## monoclinic As2SeSCl2 [Pm]
rSCAN results
remark: doubtful: it includes the strain energy of another functional's geometry
enthalpy of mixing ΔH_mix from the P21/m end members AsSCl and AsSeCl: 2.738 meV atom⁻¹